First-principles data

HSE06 predicts that a Si-on-N antisite defect in LiSi2N3 in Cmc21 (position 4a, x/a = 0, y/b = 0.23, z/c = 0.57) (remark: further charges may be stable) has a triple donor level (3+/2+) above Ev of 0.65 eV, a triple donor level (3+/2+) below Ec of 5.86 eV, a double donor level (2+/+) above Ev of 1.92 eV, a double donor level (2+/+) below Ec of 4.58 eV, a donor level (+/0) above Ev of 2.02 eV and a donor level (+/0) below Ec of 4.49 eV.
r²SCAN+rVV10 shifted to the HSE06 gap gives Hg4GeS6 in Cc a refractive index (589 nm, 35° from c) of 2.84, a n (E ∥ b, λ = 589 nm) of 2.90 and a 589 nm refractive index along an indicatrix axis inclined at 54° to a of 2.95.